Computed values

When orthorhombic AlInN2 (010) [wurtzite (10-10)] on antifluorite Li2O (111) is calculated with r2SCAN+rVV10, the work of separation is 1.52 J/m², the shortest distance across is 1.91 Å and the interface dipole is 2.79 eV.
When monoclinic Ni3Sn4 (001) on cubic MgSe2 (100) is calculated with r2SCAN+rVV10 (remark: this method failed a lab check: work of separation), the work of separation is 0.86 J/m².
When P42/mnm SnO2(100) on P21 Te2O5(100), fit 2 is calculated with r2SCAN+rVV10, the work of separation is 1.58 J/m², the shortest distance across is 1.88 Å and the interface dipole is -0.373 eV.
We ran r2SCAN+rVV10 on monoclinic LaTaO4 (100) on tetragonal ZnF2 (100) and found that its work of separation is 0.888 J/m², its shortest distance across is 1.95 Å and its interface dipole is -1.26 eV.
We ran r2SCAN+rVV10 on hexagonal YCuO2 (10-10) on monoclinic Gd3BiO3 (001) and found that its work of separation is 1.04 J/m², its shortest distance across is 2.22 Å and its interface dipole is 0.934 eV.
We ran r2SCAN+rVV10 on rhombohedral Pt3Te4 (0001) on hexagonal In2Se3 (10-10) (remark: this method failed a lab check: work of separation) and found that its work of separation is 0.29 J/m².
When Mg (0001) deposited on Hf-ended orthorhombic perovskite-type SrHfO3 (101) is calculated with r2SCAN+rVV10 (remark: this method failed a lab check: a work of adhesion's change between two substrates), the work of separation is 0.960 J/m², the work of adhesion (at most twice the metal's surface energy) is 0.958 J/m² and the contact angle is 63.7 degrees.
When F-43m ScPtSb(110) on Fd-3m Si(110) is calculated with r2SCAN+rVV10, the work of separation is 2.13 J/m², the shortest distance across is 2.38 Å and the interface dipole is -0.88 eV.
We ran r2SCAN+rVV10 on hexagonal Pr (0001) on hexagonal CdSe (11-20) (remark: this method failed a lab check: work of separation) and found that its work of separation is 1.85 J/m².
We ran r2SCAN+rVV10 on hexagonal Tb (10-11) on NaCl-type NaH (100) (remark: this method failed a lab check: work of separation) and found that its work of separation is 0.931 J/m².
When Cmcm ZrGe2(001) on C2/m As2Te3(001) is calculated with r2SCAN+rVV10 (remark: this method failed a lab check: work of separation), the work of separation is 1.16 J/m².
When cubic SrPd2 (110) on zinc-blende ZnTe (110) is calculated with r2SCAN+rVV10 (remark: this method failed a lab check: work of separation), the work of separation is 1.40 J/m².